Computed values

Calculations on MgScNiCu [F-43m] with r²SCAN yield a cell volume V of 245.0 Å³, a number of formula units Z of 4 and a volume per atom of 15.31 Å³. Calculations on Li2SrGeO4 [I-42m] with r²SCAN yield a cell volume V (16 atoms) of 187.5 Å³. With mBEEF, we obtain for trigonal BaMgO2 [P3121] a cell volume V of 203.9 Å³ and a number of formula units Z of 3. With PET-MAD-S 1.6 (machine-learned potential), we obtain for tetragonal K2PdCl4 [P4/mmm] a cell volume V (7 atoms) of 203.7 Å³. Calculations on orthorhombic Y2Co2In [Immm] with r²SCAN yield a cell volume V (10 atoms) of 206.0 Å³. Calculations on orthorhombic LaYMn2Co2P4 [C222] with PBEsol yield a cell volume V (20 atoms) of 288.3 Å³. With PBEsol, we obtain for orthorhombic Pb3Se4 [Pbam] a cell volume V (14 atoms) of 391.3 Å³. Calculations on cubic CmPd3 [Pm-3m] with r²SCAN yield a cell volume V of 70.85 Å³ and a number of atoms in the cell of 4. With PBEsol, we obtain for cubic ScP [F-43m] a cell volume V (Z = 4) of 202.6 Å³ and a volume per atom of 25.32 Å³. Calculations on orthorhombic Rh2Sn [Pnma] with MACE-MPA-0 (machine-learned potential) yield a cell volume V of 192.4 Å³ and a number of formula units Z of 4. Calculations on hexagonal Cr2Be3B [P63/mmc] with r²SCAN yield a cell volume V of 98.88 Å³, a number of formula units Z of 2 and a volume per atom of 8.240 Å³. With EAM (force field), we obtain for TiCu2Al4 [R3m] a cell volume V (hexagonal axes, Z = 3) of 329.1 Å³.